| Crystal | Symmetry | System | Theory | Remark | Result |
|---|---|---|---|---|---|
| tetragonal Mg₄Ag₁₅In | P4/mmm | - | r²SCAN | - | width of the hyperbolic region 0.00 eV; average interband contribution to Im(ε) in the 800–2500 nm range 9.9 |
| TiN(100) on top of Hf₃Al₃C₅(0001) | - | - | r²SCAN+rVV10 | - | work of separation 2.03 J/m2; smallest cross-interface atomic separation 1.95 Å; junction contact potential -0.51 eV |
| RbCaF₃(100) on SrTiO₃(100) | - | - | r²SCAN+rVV10 with HSE06 band edges | - | valence band offset of RbCaF₃ with respect to SrTiO₃ -2.72 eV; conduction band offset of RbCaF₃ with respect to SrTiO₃ 2.67 eV |
| tetragonal TaPd₆Ga | P4/mmm | - | r²SCAN | - | elastic modulus c11 287 GPa; elastic modulus c12 155 GPa; elastic modulus c13 153 GPa; elastic modulus c33 271 GPa; elastic modulus c44 99.6 GPa; elastic modulus c66 111 GPa |
| Sr2PdPt3In4 | P-4m2 | - | r²SCAN | - | C_abs/V of a small sphere in water (400–700 nm) 29 μm²/μm³; C_abs/V of a small sphere in water (700–1350 nm) 5.1 μm²/μm³ |
| triclinic C₉H₈ClNO₃ | P1̄ | pressure: 6 GPa | HSE06+D3 | - | maximum first-shell bond length around nitrogen 1.370 Å; relative change in volume ΔV/V_0 -21.59 % |
| trigonal Ba₂ZnF₆ | P3̄m1 | - | GGA-PBEsol | without LO-TO splitting | highest phonon wavenumber at q = 0 (without LO–TO splitting) 445 cm^-1 |
| trigonal Ti₂Mo₂Se₅Te₃ | P3m1 | - | r²SCAN+rVV10 | - | calculated bandgap energy 0.00 eV |